DFT-r2SCAN gives AgAuO₂ (P2₁/c) a net magnetization of 0.00 Bohr magnetons per atom.
DFT-r2SCAN gives Ti₅NbC₆ (C2/m) a net magnetization of 0.00 Bohr magnetons per atom.
DFT-HSE06 predicts that the (010) surface plane of TiTaO₄ (P2/c) (t_film = 5.6 Å) has a net magnetization of 0.17 Bohr magnetons per atom.
r²SCAN+rVV10 predicts that L12 Ni₃Fe (-3% [110] uniaxial strain) has a net magnetization of 1.32 Bohr magnetons per atom. Experiment gives unstrained Fe0.25Ni0.75 (Pm-3m) a saturation moment per atom of 1.22 μB (single crystal, 300 K, atomically ordered, volume magnetization).
DFT-r2SCAN predicts that LaNiIn₄ (Cmcm) has a net magnetization of 0.00 Bohr magnetons per atom.
r²SCAN+rVV10 predicts that Rb2RuCl2F4 (C2/m) has a net magnetization of 0.00 Bohr magnetons per atom.
DFT-r2SCAN gives V₃Mn₂Al (P4mm) a net magnetization of 0.43 Bohr magnetons per atom.
r²SCAN+rVV10 predicts that AgHg₂BSe₄ (I4̄2m) has a net magnetization of 0.00 Bohr magnetons per atom.
r²SCAN+rVV10 predicts that C8H22MnSi2 (P-1) has a net magnetization of 0.00 Bohr magnetons per atom.
DFT-PBEsol predicts that PuS (Pm-3m) has a net magnetization of 2.90 Bohr magnetons per atom.
r²SCAN+rVV10 predicts that Na₃La₂UTe₆ (C2/m) has a net magnetization of 0.00 Bohr magnetons per atom.
DFT-r2SCAN predicts that Ti₂Nb (P2₁/m) has a net magnetization of 0.05 Bohr magnetons per atom.
optPBE-vdW gives Fe6PtPd (Cm) a net magnetization of 2.03 Bohr magnetons per atom.
rev-vdW-DF2 predicts that HfZr₂Se₆ (P3̄m1) has a net magnetization of 0.00 Bohr magnetons per atom.
r²SCAN+U gives Cs₂CoPd₃F₁₂ (P1̄) a net magnetization of 0.28 Bohr magnetons per atom.
DFT-PBEsol gives CoNi3Cu2 (P3m1) a net magnetization of 0.53 Bohr magnetons per atom.
r²SCAN+rVV10 gives Fr2Rh3S4 (Fmmm) a net magnetization of 0.33 Bohr magnetons per atom.
DFT-HSE06 gives LiAgO (I4/mmm) a net magnetization of 0.00 Bohr magnetons per atom.
r²SCAN+U predicts that Sr10CuFe4O20 (I4/m) has a net magnetization of 0.37 Bohr magnetons per atom.
DFT-r2SCAN gives Sr₂Ir₃O₈ (C2/m) a net magnetization of 0.00 Bohr magnetons per atom.
MGGAC predicts that Co₈Sn (I4/mmm) (ferromagnetic) has a net magnetization of 1.49 Bohr magnetons per atom.
r²SCAN+U gives Cs₂Co(SO₄)₂·6H₂O Tutton's salt a net magnetization of 0.10 Bohr magnetons per atom.
DFT-r2SCAN predicts that ordered Sr₀.₂Ca₀.₈O (C2/m) has a net magnetization of 0.00 Bohr magnetons per atom.
r²SCAN+U gives Ca₂MgCr₂O₈·2H₂O (P1̄) a net magnetization of 0.11 Bohr magnetons per atom.
DFT-r2SCAN predicts that K₂PtNp₃O₁₂ (R3̄m) has a net magnetization of 0.06 Bohr magnetons per atom.
DFT-r2SCAN gives PmCu₃ (P6₃/mmc) (remark: 4f moments left out) a net magnetization of 0.00 Bohr magnetons per atom.
DFT-r2SCAN predicts that AgFeS2 (I-42d) has a net magnetization of 0.00 Bohr magnetons per atom.
r²SCAN+rVV10 predicts that CaCu2SiSe4 (I-42m) has a net magnetization of 0.00 Bohr magnetons per atom.
DFT-r2SCAN gives Ni₃Cu (I4/mmm) a net magnetization of 0.48 Bohr magnetons per atom.
DFT-r2SCAN predicts that CrCo5Ga4 (P4/mmm) has a net magnetization of 0.41 Bohr magnetons per atom.
r²SCAN+U predicts that RbPuMo₂O₈ (P3̄m1) has a net magnetization of 0.42 Bohr magnetons per atom.
DFT-r2SCAN gives KCu₂H₃P₂O₈F₂ (C2/m) a net magnetization of 0.00 Bohr magnetons per atom.